Q: What does DFT (r2SCAN) give for MnGa3Nb11WO36 in P1?
A: The unit cell volume (Z = 1) is 614.6 Å³ and the volume per atom is 11.82 Å³.

Task: estimate the DFT (r2SCAN) result for Bi2VAsO8 in I-4.
Answer: unit cell volume 305.2 Å³ and number of formula units Z 2

Task: estimate the DFT (r2SCAN) result for Cu2ZnGeSe4 in I-4.
Answer: volume of the conventional unit cell (Z = 2) 348.3 Å³ and volume per atom 21.77 Å³

Q: What does SCAN give for Sr2HfRuO6 in I4/m (remark: doubtful)?
A: The cell volume is 255.2 Å³ and the number of formula units Z is 2.

Task: estimate the DFT (r2SCAN) result for B2PSb in R3m.
Answer: cell volume (hexagonal axes, Z = 3) 177.7 Å³

Task: estimate the r2SCAN+rVV10 result for vacancy-ordered double perovskite Cs2ZrI6.
Answer: unit cell volume (Z = 4) 1562 Å³ and volume per atom 43.39 Å³

Task: estimate the DFT (r2SCAN) result for NiTi4N3 in P63/mmc.
Answer: cell volume V (16 atoms) 170.4 Å³

Task: estimate the r2SCAN+rVV10 result for Ta4Ni7Ir7Se2 in Immm.
Answer: unit cell volume (Z = 2) 585.6 Å³

Task: estimate the DFT (r2SCAN) result for Ca2Au6Si3 in R-3c.
Answer: unit cell volume (hexagonal axes, 66 atoms) 1242 Å³

Task: estimate the r2SCAN+SOC result for Pb2ZrO2Se2 in I4/mmm.
Answer: unit cell volume (Z = 2) 287.2 Å³

Q: What does DFT (r2SCAN) give for CsSc2ThAsTe3 in R3m?
A: The unit cell volume (hexagonal axes, 24 atoms) is 741.1 Å³.

Task: estimate the WC result for MoZn4 in Im-3m.
Answer: volume of the unit cell (Z = 2) 196.3 Å³

Task: estimate the hybrid DFT (HSE06) result for AgCuSn in I4mm.
Answer: unit cell volume (Z = 2) 108.3 Å³

Q: What does DFT (PBEsol) give for NiRuCu3 in Imm2?
A: The unit cell volume is 116.1 Å³ and the number of atoms in the cell is 10.

Q: What does hybrid DFT (HSE06) give for Ti3WCo2Ge3 in Amm2?
A: The unit-cell volume is 253.3 Å³ and the number of formula units Z is 2.

Task: estimate the DFT (r2SCAN) result for BaAlGe in P-6m2.
Answer: unit cell volume (3 atoms) 85.41 Å³

Q: What does EAM (force field) give for Ta10AgAu in C2/m (remark: doubtful: it relaxed to a cell whose proportions differ from the given one's by over 8%)?
A: The cell volume V (Z = 2) is 437.4 Å³ and the volume per atom is 18.22 Å³.

Task: estimate the DFT (PBEsol) result for Y2RePt3Si4 in P-4m2.
Answer: unit-cell volume (10 atoms) 168.5 Å³

Q: What does PET-MAD-S 1.6 (machine-learned potential) give for NbZrC2 in P4/mmm?
A: The unit cell volume is 48.31 Å³ and the number of atoms in the cell is 4.

Task: estimate the DFT (PBE) result for ordered Cd0.5Zn0.5SnO3 in R3.
Answer: volume of the unit cell (hexagonal axes, 30 atoms) 387.3 Å³ and volume per atom 12.91 Å³

Q: What does PET-OMat-S (machine-learned potential) give for Ni2Cu in P-3m1?
A: The unit cell volume is 33.15 Å³ and the number of atoms in the cell is 3.

Task: estimate the EAM (force field) result for AuCu2 in I4/mmm.
Answer: conventional cell volume 82.17 Å³ and number of formula units Z 2

Q: What does r2SCAN+U+rVV10 give for K4Ti4OBr12 in C2/m?
A: The unit cell volume (42 atoms) is 1210 Å³ and the volume per atom is 28.82 Å³.

Q: What does PET-OMat-S (machine-learned potential) give for RbGeCl3 in R-3?
A: The unit-cell volume (hexagonal axes) is 1170 Å³ and the number of atoms in the cell is 30.